Computed values

Calculations on Y3RhSn3Ge2 (P-62m) with r2SCAN yield an interband ε2 (0.5 eV) of 67, an interband ε2 (0.75 eV) of 46, an interband ε2 (1 eV) of 30, an interband ε2 (1.25 eV) of 20, an interband ε2 (1.5 eV) of 20 and an interband ε2 (2 eV) of 21. With HSE06, we obtain for cubic antiperovskite Mg3NSb a volume of 16 Å³ per atom.